DFT results

r²SCAN+rVV10 with HSE06 band edges run on TbKS2 (R-3m, #166), K_Tb (remark: further charges may be stable) finished: emission width at 300 K (electron capture at charge -1) = 0.41 eV
PBEsol run on VTaGe (P-62m, #189) finished: formation energy = -0.39 eV per atom
HSE06 run on MgNiFeO(PO4)2 (Pnma) finished: sizes of the largest moments within atomic spheres (Fe) = 3.90 μB, sizes of the largest moments within atomic spheres (Ni) = 1.25 μB, sizes of the largest moments within atomic spheres (O) = 0.12 μB
HSE06+BSE run on A-type lanthanum oxide, +1.8% shear strain between [11-20] and [1-100] (remark: doubtful) finished: binding energy of the lowest direct exciton = 0.478 eV, refractive index at 589 nm with excitons = 2.200; vs experiment: unstrained La2O3 (P-3m1): refractive index 2
HLE17 run on Co2Fe3Mn2 (Cm, #8) finished: magnetic moment = 2.61 μB per atom
r²SCAN+SOC run on HgAg2SiSe3S (Cm, #8), CB electrons (remark: The undoped crystal's own electrons and holes change the coefficient by 10 μV/K or more up to 10¹⁸ per cm³ at 900 K, and the second set's often at heavier doping and lower temperature too. Those values hang on the gap, and on giving electrons and holes the same relaxation time. r2SCAN usually makes a gap too narrow. HSE06 gives these bands a gap of 1.21 eV) finished: highest power factor over relaxation time (with a coefficient of at least 100 microvolt per K, 300 K) = 1.8 ×10¹⁰ W/(m K² s), highest power factor over relaxation time (with a coefficient of at least 100 microvolt per K, 600 K) = 5.6 ×10¹⁰ W/(m K² s), highest power factor over relaxation time (with a coefficient of at least 100 microvolt per K, 900 K) = 30 ×10¹⁰ W/(m K² s)
PET-OMat-S (machine-learned potential) run on yttrium(III) selenide (C2/m, #12), -3% biaxial strain in the (001) plane (remark: without LO-TO splitting) finished: highest zone-center phonon = 226 cm⁻¹
r²SCAN+rVV10 run on InSe (0001) [P-6m2]/Li3P (0001) interface finished: work of separation = 0.47 J/m², shortest distance across = 2.61 Å
r²SCAN+rVV10 run on YSc2Te4 (C2/m) finished: band centre from the Fermi level (filled shells, Te 5p) = -3.48 eV
r²SCAN+rVV10 and r²SCAN run on Ga2TeSe4 (I4/m, #87) finished: strongest infrared line = 120 cm-1, strongest infrared line's intensity = 832 km/mol, total infrared intensity = 2028 km/mol, highest polar longitudinal frequency = 269 cm-1
HSE06+D3(BJ) run on uranyl fluoride (R-3m, #166) finished: computed widest gap near the Fermi level = 5.105 eV, computed gap between filled and empty levels = 5.105 eV
HSE06 run on C12H18O2S (C2) finished: computed band gap = 4.59 eV
r²SCAN+SOC run on SnLi2Se3 (Cc, #9), CB electrons finished: highest power factor over relaxation time (with a coefficient of at least 100 microvolt per K, 300 K) = 2.6 ×10¹⁰ W/(m K² s), highest power factor over relaxation time (with a coefficient of at least 100 microvolt per K, 600 K) = 16 ×10¹⁰ W/(m K² s)
r²SCAN run on Rh2NiNa2Se6 (C2/m, #12) finished: formation energy = -0.69 eV per atom
r²SCAN run on NdSm3Cu2O8 (P4mm) (remark: 4f levels left out) finished: energy above hull = 1 meV/atom, density = 7.63 g/cm³, net moment without 4f moments = 0.00 μB per formula unit
MACE-MPA-0 (machine-learned potential) run on Al3GaAs2PSb (Pm, #6) finished: bulk modulus = 70 GPa
r²SCAN-L run on Re3Ge (I4/mmm, #139) finished: density of states within about 0.2 eV of the Fermi level = 1.156 states/eV per atom, mean Fermi velocity = 3.892 10⁵ m/s
r²SCAN run on Rh2MnSe4 (Fd-3m, #227) finished: isochoric specific heat at 298 K = 0.283 J/(g K)
r²SCAN+rVV10 run on PtSe2 (0001)/Cu2GeS3 (010) interface (remark: this method failed a lab check: work of separation) finished: work of separation = 0.24 J/m²
r²SCAN+rVV10 run on TiN (100)/Ag2SO4 (001) interface (remark: this method failed a lab check: work of separation) finished: work of separation = 1.18 J/m²
HSE06 run on Ba2Sn (C2/m) finished: magnetic moment = 0.00 μB per atom
r²SCAN+rVV10 run on C15H9NO4S (P-1, #2) finished: nearest neighbours (H–N) = 1.02 Å, nearest neighbours (H–O) = 1.02 Å, nearest neighbours (C–H) = 1.08 Å, nearest neighbours (C–O) = 1.21 Å, nearest neighbours (C–N) = 1.37 Å, nearest neighbours (C–C) = 1.38 Å
r²SCAN run on Cs2LiCuH4 (Fddd) finished: mean Bader charge (Cs) = 0.76 e, mean Bader charge (Li) = 0.86 e, mean Bader charge (Cu) = 0.09 e, mean Bader charge (H) = -0.62 e
r²SCAN run on Cu2ZrSi2 (Fmmm, #69) finished: density of states within about 0.4 eV of the Fermi level = 0.235 states/eV per atom